Calculated properties

1. Pd3Sn2As in Cmc21: r2SCAN unit cell volume (24 atoms) 454.8 Å³
2. MgCdHg3ZnTe6 in P1: PET-OMAD-S (machine-learned potential) unit cell volume 397.4 Å³, number of atoms in the cell 12
3. Ta$_{3}$NbW in C2/m, no. 12: r2SCAN unit cell volume (Z = 4) 350.0 Å³
4. HfTiSe$_{4}$ in I4$_{1}$/amd, no. 141: PET-MAD-S 1.6 (machine-learned potential) unit cell volume 623.3 Å³, number of atoms in the cell 24, volume per atom 25.97 Å³
5. PbSi$_{4}$O$_{9}$ in P-6c2, no. 188: r2SCAN unit cell volume 335.8 Å³, number of formula units Z 2
6. NbW$_{2}$ in Fd-3m, no. 227: SCAN unit cell volume (24 atoms) 411.3 Å³
7. GaAl$_{5}$P$_{6}$ in Pm, no. 6: GFN1-xTB (tight binding) unit cell volume 259.0 Å³, number of formula units Z 1
8. Cd$_{2}$PbSiBi$_{4}$ in I-42m, no. 121: PBEsol unit cell volume 574.8 Å³, number of formula units Z 2